Simulation summary

MACE-MPA-0 (machine-learned potential) gives tetragonal Rb2Ca2AsSb in P4mm, no. 99 a unit cell volume of 224.4 Å³, a number of atoms in the cell of 6 and a volume per atom of 37.39 Å³.
r2SCAN+rVV10 gives tetragonal Ba2Mn3As3F in P4/mmm, no. 123 a cell volume of 803.9 Å³ and a number of formula units Z of 4.
EAM (force field) predicts that tetragonal PdCu2Ag in P4/mmm, no. 123 has a unit cell volume (Z = 1) of 56.49 Å³.
SCAN+rVV10 gives rhombohedral ZnIn2TiO6 in R3, no. 146 a volume of the unit cell (hexagonal axes, 30 atoms) of 343.7 Å³.
MS-PBEl predicts that cubic Zr2MoAu in Fm-3m, no. 225 has a conventional cell volume (16 atoms) of 303.3 Å³.
SevenNet-0 (machine-learned potential) predicts that trigonal GaBAl2N4 in P3m1, no. 156 has a unit cell volume of 156.6 Å³, a number of formula units Z of 2 and a volume per atom of 9.786 Å³.
r2SCAN+SOC predicts that tetragonal TaNb2 in I4/mmm, no. 139 has a unit cell volume (6 atoms) of 108.1 Å³ and a volume per atom of 18.02 Å³.
SG4 predicts that trigonal Ca3Au2Cd2Sb4 in P-3m1, no. 164 has a unit cell volume (11 atoms) of 286.2 Å³.
MACE-MPA-0 (machine-learned potential) predicts that monoclinic Ge4BiSb3Te10 in Pm, no. 6 has a conventional cell volume (18 atoms) of 590.0 Å³ and a volume per atom of 32.78 Å³.
HSE06 hybrid DFT gives cubic tellurium (Te) in Pm-3m, no. 221 a conventional cell volume of 31.46 Å³ and a number of atoms in the cell of 1.
DFT-LDA predicts that zinc-blende ZnSe has a volume of the unit cell (Z = 4) of 172.7 Å³.
CHGNet 0.3.0 (machine-learned potential) gives hexagonal Hf2ZnN in P6_3/mmc, no. 194 a volume of the conventional unit cell (Z = 2) of 125.2 Å³.